DFT results

WC run on Be2SeS (space group Cmmm) finished: conventional cell volume = 260.8 Å³, number of formula units Z = 4
r2SCAN+rVV10 run on BaSr3Pd (space group Cmmm) finished: unit cell volume (Z = 4) = 934.6 Å³